Calculated properties

With r2SCAN+rVV10, we obtain for SnSb4Se7 in P21/m, no. 11 a mean electron effective mass of 0.30 m_e.
With r2SCAN+rVV10, we obtain for a zinc-blende BN(100)/SiO2(001) (P41212) junction a shortest distance across of 1.36 Å and an interface dipole of -1.70 eV.